Simulation summary

Crystal & Symmetry & Case & Method & Remark & Result \\
\hline
Sr₂Pt₄GaAs₃ & #115 & - & r²SCAN & - & permittivity at 633 nm (ε1) -3.2; permittivity at 633 nm (ε2) 13 \\
In0.1875Al0.625Ga0.1875N/In0.125Al0.875N on GaN(0001) & - & - & HSE06 + spin-orbit coupling & - & electron barrier from the first layer into the second 0.483 eV; calculated first layer's gap 3.664 eV; calculated second layer's gap 4.338 eV \\
NbCo₂B₄ & #71 & - & PET-OMat-S (machine-learned potential) & - & volume 9 Å³ per atom \\
Rb₂AgAlSb₂ & #72 & - & r2SCAN+rVV10 & - & mean Bader basin volume (Rb) 30.3 Å³; mean Bader basin volume (Ag) 23.5 Å³; mean Bader basin volume (Al) 10.6 Å³; mean Bader basin volume (Sb) 46.6 Å³ \\
C₁₇H₁₅BrO₂S & #2 & - & HSE & - & calculated least direct gap 3.58 eV; calculated band gap with spin-orbit coupling 3.55 eV \\
PtCu₅ & #189 & - & GGA-PBEsol & - & density of states within about 0.2 eV of the Fermi level 0.364 states/eV per atom; Drude plasma energy (mean over directions) 6.729 eV; Drude plasma energy (in the basal plane) 6.885 eV; Drude plasma energy (along c) 6.406 eV; resistivity times mean free path, ρλ (mean over directions) 8.209 10⁻¹⁶ Ω m²; resistivity times mean free path, ρλ (in the basal plane) 7.888 10⁻¹⁶ Ω m² \\
Y3AlTe6 & Cmc21 & - & r2SCAN+rVV10 & - & elastic constant (C44) 15.2 GPa; elastic constant (C55) 19.9 GPa; elastic constant (C66) 18.9 GPa \\
2D heterostructure MoₓW₁₋ₓTe₂ (x = 0.5)/PtSSe & - & - & r2SCAN+rVV10 with HSE06 band edges & - & electron barrier from the lower sheet into the upper 0.241 eV \\
P-3m1 ZrTe2(0001) on P-3m1 SnS2(0001) & - & - & r2SCAN+rVV10 & - & shortest distance across 3.58 Å; interface dipole -0.179 eV \\
C₁₇H₁₅BrO₄ & #2 & - & r2SCAN+rVV10 & - & field gradient Vzz (Br) 72.7 ×10²¹ V/m²; field gradient's asymmetry (Br) 0.13; quadrupole coupling size (Br) 543 MHz; highest NQR line (Br) 272 MHz \\
Au₂In & #140 & - & DFT-LDA & - & formation energy -0.2 eV per atom \\
telluropalladinite (Pd₉Te₄) & - & - & r²SCAN & - & plasma frequency 1.56 eV; rms Fermi velocity 2.16 ×10⁵ m/s; resistivity times mean free path 48.0 ×10⁻¹⁶ Ω m²; lowest plasma frequency 1.39 eV; highest plasma frequency 1.78 eV; resistivity times mean free path along best axis 39.6 ×10⁻¹⁶ Ω m² \\
K6Sn3As5 & Pmmn & 119Sn Mössbauer spectrum & r2SCAN+rVV10 & - & mean isomer shift against CaSnO3 or SnO2 1.97 mm/s \\
Ba₂CaO₃ & #164 & - & r²SCAN & - & bulk modulus 84 GPa \\
Pb₂O₃ & #14 & p-type carriers & r2SCAN + spin-orbit coupling & The undoped crystal's own electrons and holes change the coefficient by 10 μV/K or more up to 10¹⁸ per cm³ at 900 K, and the second set's often at heavier doping and lower temperature too. Those values hang on the gap, and on giving electrons and holes the same relaxation time. r2SCAN usually makes a gap too narrow. HSE06 gives these bands a gap of 1.97 eV & Seebeck coefficient at 600 K (doping 1e+18 per cm³) 740 μV/K; Seebeck coefficient at 600 K (doping 1e+19 per cm³) 542 μV/K; Seebeck coefficient at 600 K (doping 1e+20 per cm³) 344 μV/K; Seebeck coefficient at 600 K (doping 1e+21 per cm³) 155 μV/K \\
Cu2CoSnS4 & I-42m & at 600 K & r²SCAN & - & frequency below which heat is carried in 100 nm grains (50%) 50 cm-1; frequency below which heat is carried in 100 nm grains (90%) 92 cm-1 \\
LiBaTeF & #129 & - & r²SCAN & - & hole mass (harmonic mean over directions) 0.716 m_e \\
CaHf15O31 & P1 & - & r²SCAN & - & electron effective mass 5.20 electron masses \\
WMoO4 & I41md & temperature: 300 & r2SCAN+U & without scattering by spins & lattice thermal conductivity in its best direction at 300 K by the Boltzmann equation in r2SCAN+U 29.89 W/(m K); mean lattice thermal conductivity with one isotope of each element at 300 K by the Boltzmann equation in r2SCAN+U 27.56 W/(m K); lattice thermal conductivity along a at 300 K by the Boltzmann equation in r2SCAN+U 25.42 W/(m K); lattice thermal conductivity along b at 300 K by the Boltzmann equation in r2SCAN+U 25.42 W/(m K); lattice thermal conductivity along c at 300 K by the Boltzmann equation in r2SCAN+U 29.89 W/(m K) \\
double perovskite Sr₂LuNbO₆ & - & at T = 300 K & r²SCAN & - & lattice thermal conductivity 3.0 W/(m K); isotopically pure lattice thermal conductivity 3.0 W/(m K); lattice thermal conductivity in 100 nm grains 2.3 W/(m K); lattice thermal diffusivity 1.2 mm²/s; isochoric heat capacity 2.47 MJ/(m³ K); heat capacity weighted anharmonic linewidth percent of frequency 3.2 \\
Y4SiPSe2 & P2/m & - & r²SCAN & - & volume 24 Å³ per atom \\
ZrMn₂Zn₃ & #123 & (001)-plane biaxial strain: -3% & SCAN & - & magnetic moment 0.0 μB per atom \\
InGa₂Al₂As₅ & #119 & - & LDA+SOC & - & calculated band gap 0.4 eV \\
cubic PdSe₂ & - & - & TM & - & density of states within about 0.4 eV of the Fermi level 0.586 states/eV per atom \\
Sc₂MgTiO & #123 & - & r²SCAN & - & field gradient Vzz (Sc) 1.45 ×10²¹ V/m²; field gradient's asymmetry (Sc) 0.54; quadrupole coupling size (Sc) 7.74 MHz; highest NQR line (Sc) 1.61 MHz; field gradient Vzz (Mg) 0.14 ×10²¹ V/m²; field gradient's asymmetry (Mg) 0.00 \\
CsCeNiS₃ & #63 & - & r2SCAN+rVV10 & - & distance to the next valence band of its spin 0.00 eV \\
LaZrPd₆ & #123 & +0.75% uniaxial strain parallel to [100] & GGA-PBEsol & - & density of states within about 0.2 eV of the Fermi level 0.180 states/eV per atom; energy relative to the unstrained cell 0.504 meV/atom; uniaxial stress, positive in tension 1.278 GPa \\
La₂Ni₄GaAs₃ & #115 & - & r²SCAN & - & mean Bader charge (La) 1.54 e; mean Bader charge (Ni) -0.23 e; mean Bader charge (Ga) 0.06 e; mean Bader charge (As) -0.74 e \\
cubic NiSi₂(111)/trigonal MgAl₂C₂(0001) & - & - & r2SCAN+rVV10 & this method failed a lab check: work of separation & work of separation 1.48 J/m² \\
BaZnTiSe₄ & #125 & - & r2SCAN + spin-orbit coupling & - & valence spin splitting 0.00 meV; valence spin splitting coefficient α 0.00 eV Å; conduction spin splitting 0.00 meV; conduction spin splitting coefficient α 0.00 eV Å \\
Li₆Cr₂O₇ & #2 & - & r2SCAN+U & - & formation energy -2.2 eV per atom \\
Mg2Si2PSbAs2 & C2 & -1.5% biaxial strain in the (001) plane & GGA-PBEsol & doubtful & mean electronic relative permittivity 11.00; long-wavelength refractive index (mean over directions) 3.316 \\